Simulation summary

According to r²SCAN, Ta4InSnB4 (No. 187) has a cell volume of 134.4 Å³ and a number of atoms in the cell of 10. At the WC level, hexagonal diamond (carbon) shows a unit cell volume (4 atoms) of 23.04 Å³ and a volume per atom of 5.759 Å³. At the r2SCAN+rVV10 level, CsRbO (P4/nmm) shows a conventional cell volume of 156.4 Å³ and a number of formula units Z of 2. At the SOGGA level, MgPd2Ga (No. 123) shows a unit cell volume of 58.37 Å³ and a number of atoms in the cell of 4. At the GGA-PBEsol level, Li2MgZnAs2 (No. 115) shows a unit cell volume (6 atoms) of 109.6 Å³. At the r²SCAN level, BaZnOTe (No. 156) shows a cell volume V of 102.8 Å³, a number of atoms in the cell of 4 and a volume per atom of 25.69 Å³. At the rev-vdW-DF2 level, Bi3O4Cl (C2/c) shows a unit cell volume of 602.2 Å³ and a number of formula units Z of 4. According to LDA, BaAu2Ge (No. 194) has a cell volume V (Z = 2) of 196.8 Å³. According to r2SCANh, CdGa4As4S (No. 160) has a volume of the conventional unit cell (hexagonal axes) of 692.1 Å³ and a number of formula units Z of 3. At the LDA level, CdHg3SeTe3 (No. 160) shows a unit cell volume (hexagonal axes) of 775.7 Å³ and a number of formula units Z of 3. According to rev-vdW-DF2, Bi8TeSe3O2 (No. 6) has a unit-cell volume (Z = 1) of 404.7 Å³. At the r²SCAN level, Li2UTa3N6 (No. 12) shows a cell volume V (Z = 2) of 263.0 Å³. At the PBE+U level, AuMnVF6 (No. 102) shows a conventional cell volume of 265.1 Å³ and a number of formula units Z of 2. At the HSE06 level, Y3Ni2Au2 (P-1) shows a unit-cell volume (7 atoms) of 147.6 Å³. At the PBE+D3(BJ) level, In2SeS (No. 160) shows a cell volume (hexagonal axes) of 330.0 Å³ and a number of formula units Z of 3. According to HSE06, Ag2ZnSiSe2S2 (No. 5) has a conventional cell volume (16 atoms) of 362.4 Å³. According to r²SCAN, LiMnNpS4 (C2/c) has a volume of the conventional unit cell (28 atoms) of 613.5 Å³ and a volume per atom of 21.91 Å³. At the PET-OMat-S (machine-learned potential) level, AgCoI4 (No. 5) shows a cell volume (Z = 2) of 488.7 Å³ and a volume per atom of 40.73 Å³. At the MS1 level, SbGaO2S (No. 99) shows a cell volume of 78.39 Å³ and a number of atoms in the cell of 5. According to MS0, Sr2NiCuP2 (P-6m2) has a conventional cell volume (Z = 1) of 122.6 Å³ and a volume per atom of 20.43 Å³. According to GGA-PBE, In4SeS3 (Pm) (remark: doubtful: it relaxed to a cell whose proportions differ from the given one's by over 8%) has a unit cell volume of 214.0 Å³ and a number of formula units Z of 1. According to GGA-PBEsol, 4H-metallic silver (No. 194) has a unit-cell volume of 66.67 Å³ and a number of atoms in the cell of 4. At the r²SCAN level, BaCa2Br6 (No. 162) shows a volume of the unit cell (9 atoms) of 332.7 Å³. According to GGA-PBEsol, MoPt3 (I4/mmm) has a cell volume V (8 atoms) of 119.4 Å³. According to MACE-MPA-0 (machine-learned potential), YScAl2O6 (R3) has a unit-cell volume (hexagonal axes) of 327.3 Å³ and a number of atoms in the cell of 30. According to PET-OMat-S (machine-learned potential), KAg2PS4 (No. 121) has a volume of the unit cell of 373.9 Å³, a number of atoms in the cell of 16 and a volume per atom of 23.37 Å³. At the r²SCAN level, Sr4Ta2O9 (No. 165) shows a cell volume V (Z = 2) of 458.1 Å³ and a volume per atom of 15.27 Å³. According to r²SCAN, MnCu14In (No. 38) has a unit-cell volume (32 atoms) of 393.9 Å³ and a volume per atom of 12.31 Å³. According to PET-MAD-S 1.6 (machine-learned potential), Sc5ZrAg4 (No. 123) has a cell volume V of 208.3 Å³, a number of atoms in the cell of 10 and a volume per atom of 20.83 Å³. According to GGA-PBE, Li2CoCl4 (No. 65) has a unit-cell volume of 274.6 Å³, a number of formula units Z of 2 and a volume per atom of 19.61 Å³. At the GGA-PBEsol level, Rh4Pd6CdSi5 (No. 6) shows a conventional cell volume of 223.7 Å³ and a number of formula units Z of 1. At the MACE-MPA-0 (machine-learned potential) level, BaPtSn (P-6m2) shows a cell volume of 92.32 Å³ and a number of formula units Z of 1.